| crystal | symmetry | method | volume of the unit cell (hexagonal axes) [Å³] | number of formula units Z |
|---|---|---|---|---|
| Zn₂Ga₂O₅ | R3m | DFT (r2SCAN) | 294.0 | 3 |